r2SCAN gives Ag₂Cu₄O₇F (C2, No. 5) (two solute atoms far from each other) a closest separation of the F atom pair of 3.499 Å.